{"formula": "Ti₃S₂Se₄", "sg": "P-3m1", "xc": "r²SCAN+rVV10", "cell volume V (9 atoms) [Å³]": 189.8}
{"formula": "Zn₂SnGeAsSb₃", "sg": "P1", "xc": "r2SCAN", "cell volume V [Å³]": 227.4, "number of formula units Z": 1}